DFT results

Compound	Space group	Theory	Result
ordered CaPdGa0.5Al0.5	No. 72	r²SCAN	calcium electric field gradient (Vzz) 0.70 ×10²¹ V/m²; η of the EFG at Ca 0.13; absolute value of the nuclear quadrupole coupling constant of calcium 0.692 MHz; position of the highest-frequency peak in the calcium NQR spectrum 0.148 MHz; palladium electric field gradient (Vzz) 1.96 ×10²¹ V/m²; η of the EFG at Pd 0.05
K2AuBi	No. 63	r2SCAN+rVV10	potassium electric field gradient (Vzz) -0.56 ×10²¹ V/m²; η of the EFG at K 0.24; absolute value of the nuclear quadrupole coupling constant of potassium 0.810 MHz; position of the highest-frequency peak in the potassium NQR spectrum 0.409 MHz; bismuth electric field gradient (Vzz) -37.2 ×10²¹ V/m²; η of the EFG at Bi 0.29
Fe3NiIr4	No. 139	r²SCAN	nickel electric field gradient (Vzz) 0.89 ×10²¹ V/m²; η of the EFG at Ni 0.60; absolute value of the nuclear quadrupole coupling constant of nickel 3.50 MHz; position of the highest-frequency peak in the nickel NQR spectrum 1.85 MHz
BaSi6	No. 229	r²SCAN	barium electric field gradient (Vzz) 0.00 ×10²¹ V/m²; silicon electric field gradient (Vzz) -0.94 ×10²¹ V/m²; η of the EFG at Si 0.00